DFT results

According to r²SCAN, CsAlC2S5O (#1) has a volume of the unit cell of 220.1 Å³, a number of atoms in the cell of 10 and a volume per atom of 22.01 Å³.
According to r²SCAN, LiScB2C2 (#36) has a cell volume of 201.4 Å³ and a number of formula units Z of 4.
At the r2SCAN+rVV10 level, ZrSnF6 (P2/c) shows a cell volume V of 214.9 Å³, a number of formula units Z of 2 and a volume per atom of 13.43 Å³.
According to r²SCAN, PdRhO2 (#166) has a unit cell volume (hexagonal axes, Z = 3) of 144.4 Å³ and a volume per atom of 12.03 Å³.
At the PBEsol level, Cs2PbBr3I (#107) shows a volume of the unit cell (Z = 2) of 629.3 Å³.
According to SevenNet-l3i5 (machine-learned potential), Li2NbBiO6 (R-3) has a volume of the unit cell (hexagonal axes, 30 atoms) of 352.0 Å³.
According to MACE-MPA-0 (machine-learned potential), In3Bi3TeSe5 (#8) has a volume of the unit cell (24 atoms) of 756.5 Å³.
At the r²SCAN level, Cs2Au2I5Br (#42) shows a unit cell volume of 1657 Å³ and a number of atoms in the cell of 40.
According to MACE-MPA-0 (machine-learned potential), MnP-type PdGe has a cell volume of 131.8 Å³ and a number of atoms in the cell of 8.
At the r2SCAN+rVV10 level, GaS2 (#2) shows a volume of the conventional unit cell of 133.3 Å³ and a number of formula units Z of 2.
According to r2SCAN+D3(BJ), C4H5ClN2O4 (P21/c) has a volume of the unit cell of 636.0 Å³ and a number of atoms in the cell of 64.
At the r2SCAN+rVV10 level, InGe6Se8 (#148) shows a cell volume (hexagonal axes, Z = 3) of 1135 Å³ and a volume per atom of 25.23 Å³.
At the r²SCAN level, CsRb2Ag3AsP (#160) shows a volume of the conventional unit cell (hexagonal axes, Z = 3) of 724.3 Å³.
According to PET-MAD-S 1.6 (machine-learned potential), TiRh2Zn (#123) has a volume of the unit cell (4 atoms) of 55.99 Å³.
At the PBE level, Cr3MnSi4 (#146) (remark: doubtful) shows a cell volume (hexagonal axes) of 288.8 Å³ and a number of atoms in the cell of 24.
According to r2SCAN+U, spinel Co2TiO4 (#227) has a cell volume (Z = 8) of 602.6 Å³.
At the mBEEF level, IrAsTe (#31) shows a unit cell volume of 119.7 Å³ and a number of atoms in the cell of 6.
At the r²SCAN level, Cs6O2ICl (#187) shows a unit cell volume (10 atoms) of 390.7 Å³.
According to PET-OMAD-S (machine-learned potential), Ca2RuZn3 (#166) has a unit cell volume (hexagonal axes, 18 atoms) of 326.4 Å³.
At the PET-OMat-S+D3(BJ) (machine-learned potential) level, HgZn4Se3STe (Pm) shows a unit cell volume of 482.4 Å³ and a number of atoms in the cell of 20.
At the r²SCAN level, MnFeGa6N8 (#156) shows a volume of the unit cell (Z = 1) of 184.5 Å³.
According to r2SCAN+rVV10, Na2PdAs2 (#63) has a unit cell volume (20 atoms) of 445.8 Å³.
At the PBE+rVV10L level, MoN (#194) shows a volume of the conventional unit cell (Z = 4) of 80.30 Å³.
At the r²SCAN level, LaAgAuGe2 (#119) shows a unit-cell volume of 208.6 Å³, a number of formula units Z of 2 and a volume per atom of 20.86 Å³.